Within DFT-PBE, BaH2 (space group Pnma) is found to have a conventional cell volume of 225.4 Å³ and a number of formula units Z of 4.